DFT results

[hybrid DFT (HSE06)] InGa2Al2P3Sb2 (Cm): cell volume V = 489.4 Å³, number of formula units Z = 2, volume per atom = 24.47 Å³
[SevenNet-0 (machine-learned potential)] K2PO3F (Pnma): unit cell volume (28 atoms) = 482.2 Å³
[SevenNet-l3i5 (machine-learned potential)] Cs4Ag3AuO4 (Fmm2): volume of the unit cell = 1375 Å³, number of formula units Z = 4, volume per atom = 28.65 Å³
[PBE+D3] 3C-SiC: cell volume V = 83.15 Å³, number of atoms in the cell = 8
[DFT (r2SCAN)] Sr5Cu3 (I4/mcm): unit cell volume = 1056 Å³, number of atoms in the cell = 32
[MACE-MPA-0 (machine-learned potential)] Sn3Zn2O5 (I4/mmm): volume of the conventional unit cell = 328.8 Å³, number of atoms in the cell = 20
[BLYP] Ruddlesden-Popper Sr2HfO4 (I4/mmm): unit cell volume = 224.5 Å³, number of formula units Z = 2
[DFT (r2SCAN)] NiAu2CuSn2 (Immm): unit cell volume = 211.3 Å³, number of formula units Z = 2, volume per atom = 17.61 Å³
[DFT (r2SCAN)] ZrRuAg2 (P4/mmm): volume of the unit cell (4 atoms) = 67.55 Å³, volume per atom = 16.89 Å³
[SevenNet-l3i5 (machine-learned potential)] Ti3NbN4 (P4/mmm): volume of the unit cell (8 atoms) = 79.85 Å³
[r2SCAN+U+rVV10] MnZrF6 (R-3): unit cell volume (hexagonal axes, 24 atoms) = 343.9 Å³
[DFT (r2SCAN)] ZnHf2O5 (P2_1/c): cell volume = 369.3 Å³, number of formula units Z = 4